First-principles data

U3O8(OH)2 in P-1 / r2SCAN / number of electrons in occupied 6d states per U atom: 1.6 / U 6d-band center vs. VBM (occupied states): -3.12 eV / number of electrons in occupied 5f states per U atom: 2.5 / U 5f-band center vs. VBM (occupied states): -1.75 eV / number of electrons in occupied 2p states per O atom: 4.5 / O 2p-band center vs. VBM (occupied states): -2.26 eV
SnO in I4/m / r2SCAN+rVV10 / calculated minimum vertical band gap: 1.415 eV [expt.: SnO (P4/nmm): smallest direct gap 2.27 eV]
Pd2Au3Ga2 in C2/m / r2SCAN / C_abs/V of a small sphere in water (400–700 nm): 23 μm²/μm³ / C_abs/V of a small sphere in water (700–1350 nm): 3.5 μm²/μm³
KHgF2 in Pm / r2SCAN / energy offset between the first and second valence bands: 1.18 eV
KTcF5 in C2/c / r2SCAN / energy above the convex hull: 18 meV per atom / cohesive energy: 4.32 eV atom⁻¹ / mass density: 2.98 g cm⁻³
Rb2RhF6 in P-3m1 / r2SCAN / vib. free energy (50 K): 42 meV per atom / vib. free energy (100 K): 38 meV per atom / vib. free energy (200 K): 20 meV per atom / vib. free energy (298 K): -8 meV per atom / vib. free energy (600 K): -134 meV per atom / vib. free energy (1000 K): -359 meV per atom
Mn3F8·12H2O in P-1 / r2SCAN+U+rVV10 shifted to the HSE06 gap / refractive index extrapolated to infinite wavelength: 1.48 / clamped-ion dielectric permittivity ε(∞): 2.18 / refractive index n (λ = 589 nm): 1.50 / long-wavelength Δn: 0.089 / birefringence at 589 nm: 0.112 / Abbe number (ν_d): 16
VWCr in Cmcm / r2SCAN / modulus of rigidity (G): 109 GPa / elastic modulus (E): 288 GPa / Poisson's ratio ν: 0.32 / mass density: 11.8 g cm⁻³ / bulk modulus −V(∂P/∂V): 263 GPa / universal elastic anisotropy (A_U): 0.29
Tl2Cr2GeSe6 in C2/m / r2SCAN+rVV10 / energy above the convex hull: 36 meV per atom / cohesive energy: 3.54 eV atom⁻¹ / mass density: 6.46 g cm⁻³ / spin-orbit-corrected formation energy per atom: -0.565 eV atom⁻¹
InGa4P5 in I-4 / PET-OMAD-S (machine-learned potential) / lowest optical-branch frequency at the BZ center (negative for an imaginary mode): 88.13 cm-1 / average κ_L at room temperature: 38.56 W/(m K) / lattice thermal conductivity κ_⊥ (normal to c) at room temperature: 39.30 W/(m K) / lattice thermal conductivity in the c direction at room temperature: 37.09 W/(m K) / mean phonon thermal conductivity κ_ph at room temperature, excluding phonon-isotope scattering: 39.93 W/(m K)
Ir(111) on Ta2C(0001) (anti-CdI2 structure) / r2SCAN+rVV10 / vertical distance across the interface: 2.25 angstrom
Ba4SbCl5 in Immm / HSEsol / mean atomic volume: 36.8 A^3/atom
Li4Co3Ti3Nb2O16 in Cm, (010) surface / r2SCAN / non-dissociative CH4 adsorption energy with the r2SCAN functional: -0.22 eV
CoSi2/Si(001) contact with the sevenfold interface structure and N dopant atoms on interfacial Si sites, incorporated dose: 1.69x10^14 at/cm2 / r2SCAN (remark: another sort of site lies lower; a lone dopant may differ; an idealized interface; this method failed its lab check) / n-type Schottky barrier height: 0.48 eV / Schottky barrier height for holes: 0.29 eV
Tl3Ca2UTe6 in C2/m / r2SCAN+rVV10 / number of electrons in occupied 5s states per Te atom: 1.7 / Te 5s-band center vs. VBM (occupied states): -10.32 eV / number of electrons in occupied 5p states per Te atom: 4.6 / Te 5p-band center vs. VBM (occupied states): -1.77 eV
YSiBrF4 in P21/m / r2SCAN / total magnetic moment per atom: 0.00 μ_B/atom
Ti2Cr2C3 in R-3m / PBEsol / formation energy: -0.29 eV atom⁻¹
MgHfN2 in R-3m, -1.5% uniaxial strain along [0001], other dimensions held / LDA / calculated E_g: 1.10 eV
glassy SiBCN (atomic ratio Si:B:C:N = 74:7:10:9, density 2.233 g/cm³) / r2SCAN+rVV10 (remark: a learned potential made the glass) / elastic modulus (E): 122 GPa / average distance between bonded atoms: 2.177 angstrom / formation energy per atom: 0.152 eV atom⁻¹ / p: -4.3 GPa
Sc3ZrCo4 in P4/mmm / r2SCAN / mean atomic volume: 15.7 A^3/atom
PbZrO4 in I41/a / r2SCAN / number of electrons in occupied 6s states per Pb atom: 0.9 / Pb 6s-band center vs. VBM (occupied states): -6.75 eV / number of electrons in occupied 6p states per Pb atom: 0.9 / Pb 6p-band center vs. VBM (occupied states): -3.30 eV / number of electrons in occupied 4d states per Zr atom: 1.7 / Zr 4d-band center vs. VBM (occupied states): -2.82 eV
CrB-type YSi in Cmcm / r2SCAN / average linear thermal expansion coefficient at room temperature: 9.5 ppm/K / mean CLTE, 300 K to 1000 K: 10.2 ppm/K / mean linear CTE at room temperature (full QHA): 9.9 ppm/K / mean Gruneisen coefficient γ(300 K): 1.48 / thermal pressure coefficient at room temperature: 2.6 MPa/K / ΔV_ZP/V_static: 0.48 % of volume
La2SnO5 in Pbam, electrons / HSE06 with spin–orbit coupling / (PF/τ)_max (300 K): 3.7 ×10¹⁰ W/(m K² s) / (PF/τ)_max (600 K): 13 ×10¹⁰ W/(m K² s) / (PF/τ)_max (900 K): 24 ×10¹⁰ W/(m K² s)
ScLiTe2 in R3m / PBEsol / C44: -1.49 GPa
Pb2ZrS4 in Pbam / DD-r2SCANH with spin-orbit coupling / calculated E_g: 1.55 eV
Ta2MoCN2 in Ama2 / r2SCAN / mean atomic volume: 11.3 A^3/atom
NaSmTe2 in R-3m / r2SCAN with spin–orbit coupling (remark: The undoped crystal's own electrons and holes change the coefficient by 10 μV/K or more up to 10¹⁸ per cm³ at 900 K, and the second set's often at heavier doping and lower temperature too. Those values hang on the gap, and on giving electrons and holes the same relaxation time. r2SCAN usually makes a gap too narrow. In the DFT code and without spin-orbit coupling, HSE06 gives these bands a gap of 1.72 eV) / Seebeck coefficient at zero doping and 600 K with 1/τ(E) ∝ DOS(E): 303 μV/K / Seebeck coefficient at zero doping and 900 K with 1/τ(E) ∝ DOS(E): 115 μV/K
ZB GaAs, gallium on the arsenic site complexed with a lithium interstitial defect / r2SCAN / (0/+) defect level above the top of the valence band: 0.00 eV / (-/0) defect level above the top of the valence band: 0.23 eV
BiOBr monolayer contacted by Os(10-10) / r2SCAN+rVV10 with HSE06 band edges (remark: this method failed a lab check: a barrier's change between two contacts, against spectra) / p-SBH: 3.483 eV
NaCdCrCl6 in P-31c / r2SCAN+U+rVV10 / electron density-of-states effective mass: 13 m₀ / CB effective density of states at room temperature: 1.2e+21 cm^-3 / separation between the lowest conduction band and the next one of the same spin: 0.00 eV / m_h*: 5.0 m₀ / hole density-of-states effective mass: 4.6 m₀ / effective density of states in the valence band at room temperature: 2.5e+20 cm^-3
InSiTe in R-3m, electrons / HSE06 with spin–orbit coupling / (PF/τ)_max (300 K): 16 ×10¹⁰ W/(m K² s)
antiperovskite Mn4N in Pm-3m / LDA / density of states N(E) averaged over approximately E_F ± 0.2 eV: 0.939 states/eV per atom / spin polarization P close to the Fermi level: 54.94 % / largest local spin magnetic moment μ_spin: 2.139 Bohr magnetons [expt.: ordered moment 3.8 μB (for Mn, 1a site)]